When AlInSe₂ (Pmn2₁) is calculated with DFT (PBEsol), the unit-cell volume is 190.1 Å³ and the number of formula units Z is 2.
We ran PET-MAD-S 1.6 (machine-learned potential) on W₅Ti₄Ta (P4/mmm) and found that its unit-cell volume is 161.9 Å³, its number of atoms in the cell is 10 and its volume per atom is 16.19 Å³.
We ran r²SCAN+rVV10 on CdTlAsTe₃ (P2₁/m) and found that its unit-cell volume (12 atoms) is 375.0 Å³.
We ran r²SCAN+rVV10 on VAg₂LiO₄ (Pmn2₁) and found that its unit-cell volume (16 atoms) is 206.2 Å³ and its volume per atom is 12.89 Å³.
When ScCa₂AsS₂ (I4/mmm) is calculated with r2SCAN meta-GGA, the unit-cell volume (Z = 2) is 265.4 Å³.
We ran r²SCAN+rVV10 on TiAu₂K₂Te₄ (P4₂/mcm) and found that its unit-cell volume (Z = 2) is 560.0 Å³.
When Mo₂TiNb (Fm-3m) is calculated with PET-MAD-S 1.6 (machine-learned potential), the unit-cell volume is 264.0 Å³ and the number of atoms in the cell is 16.
We ran DFT (PBEsol) on RhCo4 (Immm) and found that its unit-cell volume is 111.6 Å³ and its number of atoms in the cell is 10.
We ran DFT-LDA on ZnSb (P-1) and found that its unit-cell volume (Z = 2) is 97.42 Å³.
When TaNa₂AsO₆ (R-3) is calculated with MACE-MPA-0 (machine-learned potential), the unit-cell volume (hexagonal axes, 30 atoms) is 332.0 Å³ and the volume per atom is 11.07 Å³.
We ran r2SCAN meta-GGA on Sc₂ZnGeS₆ (P2₁/c) and found that its unit-cell volume is 920.0 Å³ and its number of formula units Z is 4.
We ran DFT (PBEsol) on NiPtCo₄Fe₄ (Amm2) and found that its unit-cell volume is 225.4 Å³ and its number of atoms in the cell is 20.